Simulation summary

DFT-r2SCAN run on BaSrSiO4 (space group #11) finished: elastic stiffness constant C44 = 27.7 GPa, elastic stiffness constant C55 = 38.4 GPa, elastic stiffness constant C66 = 10.0 GPa, elastic stiffness constant C15 = -32.5 GPa, elastic stiffness constant C25 = -4.9 GPa, elastic stiffness constant C35 = -5.2 GPa
DFT-r2SCAN run on Sr5PtAu (space group #11) finished: elastic stiffness constant C11 = 27.0 GPa, elastic stiffness constant C12 = 16.4 GPa, elastic stiffness constant C13 = 14.4 GPa, elastic stiffness constant C22 = 38.1 GPa, elastic stiffness constant C23 = 20.0 GPa, elastic stiffness constant C33 = 26.0 GPa